Formula, Space group, System, Functional, Remark, Result
orthorhombic Gd2MnFe2, #71, -, MACE-MPA-0 (machine-learned potential), doubtful: it relaxed to a cell whose proportions differ from the given one's by over 8%, lowest ω_opt(Γ) (< 0 if imaginary) 75.50 cm^-1
"HfLaSiOxNy glass (Hf:La:Si = 76:16:8, O:N = 56:44)", -, -, r²SCAN+rVV10, a learned potential made the glass, "vibrational specific heat (harmonic, T = 100 K) 0.119 J g⁻¹ K⁻¹; vibrational specific heat (harmonic, T = 150 K) 0.171 J g⁻¹ K⁻¹; vibrational specific heat (harmonic, T = 200 K) 0.211 J g⁻¹ K⁻¹; vibrational specific heat (harmonic, T = 250 K) 0.241 J g⁻¹ K⁻¹; vibrational specific heat (harmonic, T = 300 K) 0.264 J g⁻¹ K⁻¹; vibrational specific heat (harmonic, T = 400 K) 0.294 J g⁻¹ K⁻¹"
interface of InP with AlAs0.3125P0.375Sb0.3125 on a (001) InP substrate, -, -, HSE06 + SOC, -, conduction-band edge of the second layer above that of the first layer 0.311 eV; valence-band edge of the first layer above that of the second layer -0.302 eV; calculated energy gap of the first layer 1.38 eV; calculated energy gap of the second layer 1.39 eV
KTlO2, R-3m, "K vacancy, in the growth that favours it most", r²SCAN with HSE06 band edges, -, "defect formation energy ΔHD,q (q = +3, EF = EV) -0.21 eV; defect formation energy ΔHD,q (q = +2, EF = EV) 0.24 eV; defect formation energy ΔHD,q (q = -1, EF = EV) 2.39 eV"
monoclinic LaSbS2Br2, #14, -, r²SCAN+rVV10, -, shortest Sb–S distance 2.41 Å; shortest La–S distance 2.93 Å; shortest La–Br distance 3.09 Å
CsAmCdPo3, Cmcm, -, r²SCAN+rVV10, -, mean atoms-in-molecules (AIM) basin volume for Cs 39.8 Å^3; mean atoms-in-molecules (AIM) basin volume for Am 24.1 Å^3; mean atoms-in-molecules (AIM) basin volume for Cd 24.3 Å^3; mean atoms-in-molecules (AIM) basin volume for Po 50.5 Å^3
CaTbCuSe3, Cmcm, -, DFT (r2SCAN), -, average electron effective mass 0.68 m_e
tetragonal Sr3Ag2Sc2O5S2, #139, electrons, HSE06 + SOC, -, maximum PF/τ at room temperature 2.8 ×10¹⁰ W/(m K² s); maximum PF/τ at 600 K 6.7 ×10¹⁰ W/(m K² s); maximum PF/τ at 900 K 9.9 ×10¹⁰ W/(m K² s)
orthorhombic Cs2InSb, #38, -, r²SCAN+rVV10, -, electron DOS mass mde 1.6 m_e; effective conduction band density of states (300 K) 5.1e+19 per cm³; ΔE to next CB 1.04 eV; hole mass 1.5 m_e; density-of-states mass md* for holes 2.2 m_e; VB effective density of states at room temperature 8.3e+19 per cm³
tetragonal AgCuAl2S4, #121, -, DFT (r2SCAN), signs depend on the cell's orientation, SHG tensor component d14 5.30 pm/V
tetragonal Ag6TaNbS8, #115, evaluated at temperature T = 300 K, r²SCAN+rVV10, -, third-order force as a percentage of the second-order force for classical thermal displacements 20; Γ_4ph as a percentage of Γ_total for heat-carrying phonons 39; off-diagonal contribution to lattice thermal conductivity in percent 7
"R-3m Cs2O(0001) on I4/mmm Sr4As2O(101), fit 2", -, -, r²SCAN+rVV10, -, work of separation W_sep 0.489 J/m2; minimum interfacial distance 2.28 Å; dipole potential step across the interface -1.62 eV
trigonal Ni2GaAl2, #164, -, DFT (r2SCAN), -, wavelength of the reflectance dip 420 nm; reflectance at the dip 40 %
orthorhombic NbWSi, #62, -, DFT (r2SCAN), -, Nb 4d projected DOS at the Fermi level (states/eV per Nb atom) 0.79; W 5d projected DOS at the Fermi level (states/eV per W atom) 0.71; Si 3p projected DOS at the Fermi level (states/eV per Si atom) 0.092
Li2ZnSnS4, Pc, -, "derived from AMSET without the carriers' screening of phonons (r²SCAN's bands fitted to HSE06's, with spin-orbit coupling), and from the phonons' Boltzmann equation (r²SCAN+rVV10)", -, peak n-type ZT at 900 K with the lattice thermal conductivity scaled from 300 K 0.122
TaN(110)/1L arsenene junction, -, -, r²SCAN+rVV10, the sheet didn't stay whole, work of separation without relaxation 2.850 J/m2; vertical distance between the monolayer and the surface 2.363 Å; WF of the contact 4.568 eV; vacuum-level shift ΔE_vac upon sheet adsorption 0.002 eV
tetragonal Cu2MgGeTe4, #121, "nitrogen substituting for tellurium, growth conditions giving the lowest defect formation energy", r²SCAN+rVV10 with HSE06 band edges, -, "defect formation energy ΔHD,q (q = 0, EF = EV) 2.81 eV; defect formation energy ΔHD,q (q = -1, EF = EV) 2.86 eV"
tetragonal Be2SnGeP4, #82, -, a fit to the RPA's screening (on r²SCAN's bands), -, inverse screening length 1.26 Å⁻¹
monoclinic zinc arsenate (Zn3(AsO4)2), #14, "(001) surface, terminated by a half-occupied layer of Zn, with O beneath", DFT (r2SCAN), -, "calculated Eg,surf 2.74 eV"
monoclinic CuUCl6, #12, -, r²SCAN+rVV10, -, conduction-band mass along the layers 1.2 m_e; electron DOS mass mde 3.3 m_e; effective conduction band density of states (300 K) 1.5e+20 per cm³; energy separation to the next conduction band of the same spin 0.09 eV; energy separation to the opposite-spin conduction band minimum 0.49 eV; hole mass 2.0 m_e
rhombohedral CaSn8, #166, -, DFT (r2SCAN), -, magnetization M 0.0 μB per atom
monoclinic Ca2InSi, #11, -, DFT (r2SCAN), -, rigidity modulus 30.5 GPa; Young's modulus E 74.3 GPa; Poisson's ratio ν 0.22; mass per unit volume 3.36 g/cm^3; K 43.8 GPa; elastic anisotropy (universal index) 0.42
monoclinic CsAgHfTe3, #11, terbium substituting for silver, r²SCAN+rVV10 with HSE06 band edges, further charges may be stable; 4f levels left out, (+2/+1) charge transition level above the VBM 0.38 eV; (+2/+1) charge transition level below the CBM 0.40 eV
trigonal Ni2AgCuAl6, #156, -, MACE-MPA-0 (machine-learned potential), -, ΔEf -0.3 eV atom⁻¹
EuGeSbO6, P312, -, DFT (r2SCAN), -, magnetization 0.62 T
rhombohedral Gd2Ni2O5, #155, -, r²SCAN+U, -, magnetization M 0.2 μB per atom
orthorhombic BaPtBiAs, #63, -, r²SCAN+rVV10, -, DOS(EF) 0.38 per eV per atom
monoclinic hafnia, -, interstitial oxygen adjacent to tungsten substituting for hafnium, PBE0, the host may rearrange around W_Hf–O_i(-3); the host may rearrange around W_Hf–O_i(-4), (−3/−4) charge transition level above the VBM 6.04 eV
Al2O3(0001) [R-3c] on MoS2(0001) [R3m], -, -, r²SCAN+rVV10, -, work of separation W_sep 0.433 J/m2; minimum interfacial distance 2.78 Å; dipole potential step across the interface 0.664 eV
monoclinic Sr6AlIr2O12, #12, -, DFT (r2SCAN), -, local magnetic moment on Ir 0.65 μB
rhombohedral Ca2CuZn, #160, -, r²SCAN+rVV10, -, modulus of the zinc nuclear quadrupole coupling e²Qq/h 17.2 MHz; highest pure quadrupole resonance frequency of zinc 5.16 MHz
monoclinic Tl2BiFeO6, #15, -, r²SCAN+U, -, n(Tl 6s) per atom summed over filled states 0.8; occupied Tl 6s band centre relative to the VBM -5.55 eV; n(Tl 6p) per atom summed over filled states 0.8; occupied Tl 6p band centre relative to the VBM -3.16 eV; n(Bi 6s) per atom summed over filled states 1.7; occupied Bi 6s band centre relative to the VBM -8.12 eV